Calculated properties

## lanthanum zirconium tantalum nitride La$_{3}$Zr$_{2}$TaN$_{6}$ in C2/m
r2SCAN meta-GGA results
absorption cross section per unit volume of a small sphere in water from 400 to 700 nm: 33 μm²/μm³
absorption cross section per unit volume of a small sphere in water from 700 to 1350 nm: 6.2 μm²/μm³

## Sr$_{2}$MgIn$_{3}$ intermetallic in Cm
r2SCAN meta-GGA results
absorption cross section per unit volume of a small sphere in water from 400 to 700 nm: 15 μm²/μm³
absorption cross section per unit volume of a small sphere in water from 700 to 1350 nm: 4.2 μm²/μm³

## LaAu$_{4}$GaAl$_{8}$ intermetallic in I4/mmm
r2SCAN meta-GGA results
absorption cross section per unit volume of a small sphere in water from 400 to 700 nm: 16 μm²/μm³
absorption cross section per unit volume of a small sphere in water from 700 to 1350 nm: 7.9 μm²/μm³

## WMo$_{4}$ intermetallic in I4/m
r2SCAN meta-GGA results
absorption cross section per unit volume of a small sphere in water from 400 to 700 nm: 9.0 μm²/μm³
absorption cross section per unit volume of a small sphere in water from 700 to 1350 nm: 4.8 μm²/μm³